(11-20)-oriented Na3As-type lithium phosphide surface, slab thickness = 10.6 Å by rev-vdW-DF2 → surface electron affinity 3.4 eV
PtSe2, sheet, two layers, turned 180°, Se over a deeper Se by LDA (remark: doubtful) → electron affinity 4.7 eV
(110)-oriented LaSO surface in #64, slab thickness = 5.4 Å by r2SCAN+D3(BJ) → surface electron affinity 1.7 eV
(110)-oriented Rb2ClBr surface in #123, slab thickness = 8.7 Å by PBE0@PBE → surface electron affinity 1.0 eV
Al4As3Sb in Cm, (010) surface, 4.1 Å film by GGA-PBEsol → surface electron affinity 3.8 eV
SnS2, sheet, two layers, turned 180°, S over S by HSEsol → electron affinity 5.1 eV
(11-20)-oriented wurtzite boron nitride surface, slab thickness = 8.9 Å by r²SCAN → surface electron affinity 2.5 eV [lab value: BN (cubic, F-43m): surface electron affinity = -0.3 eV]
3R-tungsten disulfide in #160, two-dimensional crystal, layer count 4 by r2SCAN+D3(BJ)-ATM (remark: doubtful) → surface electron affinity 4.0 eV